According to r²SCAN, rhombohedral Pb<sub>4</sub>RhSb<sub>3</sub>O<sub>13</sub> [R3m] has a nearest neighbours (Sb–O) of 1.96 Å, a nearest neighbours (Rh–O) of 2.04 Å and a nearest neighbours (Pb–O) of 2.26 Å.
At the HSE06+BSE level, cubic CaGaH<sub>5</sub> [F-43m] shows a refractive index at 589 nm with excitons of 2.645.
At the r²SCAN level, Sr2CaAu4Zn3 [P-4m2] shows a states at the Fermi level per eV per atom of its element (Sr 4d) of 0.59, a states at the Fermi level per eV per atom of its element (Ca 3d) of 0.59, a states at the Fermi level per eV per atom of its element (Au 5d) of 0.050 and a states at the Fermi level per eV per atom of its element (Zn 3d) of 0.006.
At the HSE06 level, P<sub>i</sub> diffusion in cubic MgO [Fm-3m] (rock-salt, triply positive) shows a migration barrier (in all three dimensions) of 1.85 eV.
According to r2SCAN+U, monoclinic Na<sub>3</sub>Cr(AsO<sub>4</sub>)(CO<sub>3</sub>) [P2<sub>1</sub>/m] has a field gradient Vzz (Cr) of -3.73 ×10²¹ V/m², a field gradient's asymmetry (Cr) of 0.34, a quadrupole coupling size (Cr) of 13.5 MHz, a highest NQR line (Cr) of 6.89 MHz, a field gradient Vzz (C) of 3.03 ×10²¹ V/m² and a field gradient's asymmetry (C) of 0.17.
At the r²SCAN level, orthorhombic InNb<sub>2</sub>F<sub>11</sub> [Ibam] shows an electron mass (along a) of 2.3 m_e and an electron mass (along b) of 3.6 m_e.
At the r2SCAN+rVV10 level, ZnMnTe2 [P-4m2] (at 300 K) shows a lattice thermal conductivity of 10 W/(m K), an isotopically pure lattice thermal conductivity of 10 W/(m K), a lattice thermal conductivity in 100 nm grains of 4.2 W/(m K), a lattice thermal diffusivity of 7.4 mm²/s, an isochoric heat capacity of 1.36 MJ/(m³ K) and a heat capacity weighted anharmonic linewidth percent of frequency of 1.1.
According to evGW0@r2SCAN, Ag2CdGeTe2Se2 [C2] (-1.5% biaxial strain in the (100) plane) has a calculated smallest direct gap of 0.615 eV.
According to HSEsol, orthorhombic TaIBr<sub>4</sub> [Pmmn] has a magnetic moment of 0.00 μB/atom.
At the r²SCAN level, Hf2Ni6Al [P-3m1] shows a states at the Fermi level per eV per atom of its element (Hf 5d) of 0.48, a states at the Fermi level per eV per atom of its element (Ni 3d) of 0.32 and a states at the Fermi level per eV per atom of its element (Al 3p) of 0.22.
According to r²SCAN, trigonal Rb<sub>3</sub>AcV<sub>2</sub>O<sub>8</sub> [P-3m1] has an electron effective mass of 1.90 m_e.
According to r²SCAN, the (301) surface of Zr8Bi [I4/mmm] has a surface energy of 1.47 J/m2.
At the r²SCAN level, MgHf2C [P63/mmc] shows an elastic constant (C11) of 247 GPa, an elastic constant (C12) of 72.5 GPa, an elastic constant (C13) of 33.3 GPa, an elastic constant (C33) of 192 GPa and an elastic constant (C44) of 24.2 GPa.
According to HSE06+SOC, holes in Pb6S5 [C2/m] has a highest power factor over relaxation time (300 K) of 8.5 ×10¹⁰ W/(m K² s), a highest power factor over relaxation time (600 K) of 19 ×10¹⁰ W/(m K² s) and a highest power factor over relaxation time (900 K) of 20 ×10¹⁰ W/(m K² s).
According to r²SCAN, Sr2MgPtO6 [Fm-3m] has a log moment slope with log volume of 0.59 and a hydrostatic bulk modulus of 141 GPa.
According to vdW-DF-C09, Rh2PdZn3 [P4/mmm] has a density of states within about 0.4 eV of the Fermi level of 0.536 states/eV per atom.